DFT results

We ran r2SCAN on a film of Sc on AlP(001) and found that its interfacial energy is -1.68 J/m². When a film of MgAu on Ge(001) is calculated with r2SCAN, the interfacial energy is 0.82 J/m². We ran r2SCAN on a film of Cu2As on GaN(000-1) and found that its interfacial energy is 1.23 J/m². We ran r2SCAN on a film of Ta5Si3 on Si(001), with Pd segregation and found that its interfacial energy is 1.29 J/m². We ran r2SCAN on a film of GdSi on O-terminated diamond(001) and found that its interfacial energy is -3.61 J/m². When a film of Yb3Si5 on InP(001) is calculated with r2SCAN, the interfacial energy is 0.43 J/m². We ran r2SCAN on a film of Ru on InAlP2(110) and found that its interfacial energy is 1.02 J/m². We ran r2SCAN on NiAs on Ge(110) and found that its interfacial energy is 0.71 J/m². When a film of Ni4B3 on Si(111) is calculated with r2SCAN, the interfacial energy is 0.62 J/m². When a film of Zr2Cu on InAlP2(001) is calculated with r2SCAN, the interfacial energy is -1.10 J/m². We ran r2SCAN on HfGe2 on AlGaAs2(001) and found that its interfacial energy is 0.01 J/m². We ran r2SCAN on a film of CoSi2 on O-terminated diamond(111) and found that its interfacial energy is -5.11 J/m².